NpTlNaCl$_6$ (P-31c) by r2SCAN+rVV10 → effective mass of conduction electrons within the a–b plane 24 m_0, electron mass parallel to the c-axis 45 m_0
Co$_2$NiTi (P4/mmm) by DFT-PBEsol → cell parameter a 3.548 Å, c-axis lattice parameter 3.539 Å, crystal density 8.364 g cm⁻³, average nearest-neighbour interatomic distance 2.506 Å
Zr$_2$LiN$_3$ (Cmcm) by DFT-HSE06 → calculated smallest valence-to-conduction band separation at the same k-point 1.35 eV, crystal density 4.67 g cm⁻³, decomposition energy (negative if stable) 110 meV atom⁻¹
2D heterostructure HfS$_3$/BiITe by r2SCAN+rVV10 → binding energy per unit area 13.90 meV Å⁻², separation between the two sheets 3.538 Å
Tl$_2$S$_3$ (Cmc2$_1$) by r2SCAN+rVV10 → conduction-band effective mass 0.31 m_0
Ti$_5$Ge (Cmmm) by DFT-PBEsol → DOS within ~0.2 eV of E$_F$ 1.144 states/eV per atom
PtBiTe (P3m1) by r2SCAN+rVV10 → electric field gradient V$_{zz}$ at Bi 16.5 ×10²¹ V/m², electric field gradient asymmetry η at the bismuth nucleus 0.00, Bi NQCC (absolute value) 168 MHz, frequency of the uppermost Bi NQR line 28.0 MHz, electric field gradient V$_{zz}$ at Te 1.26 ×10²¹ V/m², electric field gradient asymmetry η at the tellurium nucleus 0.00
RuFeBa$_2$O$_6$ (Fm-3m) by r2SCAN+U → lattice vibrational free energy at 50 K 55 meV atom⁻¹, lattice vibrational free energy at 100 K 53 meV atom⁻¹, lattice vibrational free energy at 200 K 43 meV atom⁻¹, lattice vibrational free energy at 298 K 24 meV atom⁻¹, lattice vibrational free energy at 600 K -73 meV atom⁻¹, lattice vibrational free energy at 1000 K -259 meV atom⁻¹
Ag(100) grown on Cu$_2$CdSnTe$_4$(001) by r2SCAN+rVV10 → d$_{min}$ (film–substrate) 2.71 Å, interface dipole Δ -0.505 eV
Pd$_2$SrB$_2$C (I4/mmm) by DFT-r2SCAN → Im ε$_{inter}$ at ħω = 0.5 eV 9.1, Im ε$_{inter}$ at ħω = 0.75 eV 11, Im ε$_{inter}$ at ħω = 1 eV 12, Im ε$_{inter}$ at ħω = 1.25 eV 12, Im ε$_{inter}$ at ħω = 1.5 eV 18, Im ε$_{inter}$ at ħω = 2 eV 15
CdHgS$_2$ (Pna2$_1$) by r2SCAN+rVV10 shifted to the HSE06 gap → calculated offset of the absorption onset above the band gap 0.03 eV, threshold energy for direct absorption of 10 per micrometer 2.69 eV, direct absorption coefficient at 589 nm 7.2 per μm, ideal solar conversion efficiency of a 0.5 micron thick PV cell without phonon-assisted absorption 32.2 %
PbCs$_2$Cl$_2$At$_2$ (I4/mmm), uniaxial strain ∥ [110]: -2% by DFT-r2SCAN → mean lateral strain ε$_{lat}$ 0.570 %
Cu$_3$LiCs$_2$F$_{12}$ (R-3m) by DFT-r2SCAN → mean atoms-in-molecules (AIM) basin volume for Cs 35.5 Å^3, mean atoms-in-molecules (AIM) basin volume for Li 3.0 Å^3, mean atoms-in-molecules (AIM) basin volume for Cu 7.0 Å^3, mean atoms-in-molecules (AIM) basin volume for F 13.7 Å^3
NpTm$_2$N$_4$ (Pbam) by DFT-r2SCAN (remark: 4f levels left out) → E_above_hull 0.0 meV atom⁻¹, crystal density 11.15 g cm⁻³, net non-4f magnetic moment 0.00 μB per formula unit
Sn$_2$NiMg$_2$ (C2/m) by DFT-r2SCAN → shortest Ni–Sn bond length 2.56 Å, shortest Mg–Ni bond length 2.73 Å
SrRh$_2$P$_4$O$_{14}$ (P-1), (010) slab, a half layer of SrRh termination above O by DFT-r2SCAN → onset of empty surface states below the bulk CB edge 1.40 eV, isotropic surface stress f (tensile positive) -0.7 N/m
Zn$_2$CdMg$_2$Te$_5$ (I-4m2), (1110) slab, Zn2CdMg2Te5 termination above Zn2CdMg2Te5 by r2SCAN+rVV10 → surface formation energy 0.43 J m⁻²
GdYRh2Ga (Imm2) by DFT-r2SCAN → DOS at E$_F$ 0.48 per eV per atom
monoclinic As$_2$Te$_3$, Zr replacing As (Zr$_{As}$), on the 4i (0.29, 0, 0.86) site by DFT-HSE06 (remark: further charges may be stable) → (+1/-1) level relative to the valence band maximum 0.72 eV, (+1/-1) level's depth below the conduction band minimum 0.02 eV
MoCaLiF$_6$ (P4$_2$nm) by r2SCAN+U → electric field gradient V$_{zz}$ at Li -0.036 ×10²¹ V/m², electric field gradient asymmetry η at the lithium nucleus 0.48, Li NQCC (absolute value) 0.035 MHz, frequency of the uppermost Li NQR line 0.018 MHz, electric field gradient V$_{zz}$ at Ca 2.48 ×10²¹ V/m², electric field gradient asymmetry η at the calcium nucleus 0.18
alumotantite (TaAlO$_4$), (001) slab by DFT-r2SCAN → surface formation energy 1.34 J m⁻²
PdNi$_8$ (I4/mmm) by DFT-r2SCAN → crystal density 9.61 g cm⁻³, decomposition energy (negative if stable) 23 meV atom⁻¹, atomisation energy per atom 4.57 eV atom⁻¹, N(E$_F$) 1.18 per eV per atom
Al$_3$Fe$_5$ (Im-3m) by DFT-r2SCAN → magnetisation μ$_{0M}$ 1.41 T, spin polarization at the Fermi level -50 %
Ga$_3$InAs$_2$Sb$_2$ (C2), Cd replacing Ga (Cd$_{Ga}$) (site 2 of 2), sublattice concentration 1/12 by DFT-HSE06 → calculated largest gap near E$_F$ 0.535 eV, calculated energy gap between occupied and unoccupied states 0.000 eV
LaPt5Sb (R-3) by DFT-r2SCAN → Im ε$_{inter}$ at ħω = 3 eV 15, Im ε$_{inter}$ at ħω = 5 eV 8.5
CuSr$_2$NSe (P4/mmm) by r2SCAN shifted to the HSE06 gap → long-wavelength limit of the optical refractive index n$_∞$ 2.52, high-frequency dielectric constant ε$_∞$ 6.34, optical constant n at 589 nm 2.76, static electronic birefringence 0.275, Δn at 589 nm 0.442, threshold energy for direct absorption of 1 per micrometer 1.66 eV
Mn$_2$VAs (Fm-3m) by DFT-r2SCAN → free-carrier plasma energy without interband screening 3.70 eV, lowest volume plasmon energy E$_p$ 19.12 eV, solar absorptance at zero transmittance 41 %, T$_{vis}$ of a 10 nm film 19 %, average interband ε₂ between 800 and 2500 nm 34
NiPd5 (P-6m2) by DFT-r2SCAN (remark: the magnetic order is undecided) → magnetic moment per atom 0.47 Bohr magnetons per atom
santite (KB$_5$O$_6$(OH)$_4$·2H$_2$O) by r2SCAN+rVV10 (remark: without LO-TO splitting) → highest optical phonon frequency at Γ 3523 cm⁻¹
AlInO$_3$ (R-3) by DFT-r2SCAN → one-dimensional r.m.s. amplitude of vibration of indium atoms at 298 K 0.061 Å, one-dimensional r.m.s. amplitude of vibration of aluminum atoms at 298 K 0.060 Å, one-dimensional r.m.s. amplitude of vibration of oxygen atoms at 298 K 0.067 Å
Cd$_3$GeBr$_8$ (R-3m) by r2SCAN+rVV10 → occupied Br 4p band centre relative to the VBM -2.29 eV
Zn$_4$S$_2$SeTe (P-4m2) by DFT-HSE06 → calculated band gap 1.99 eV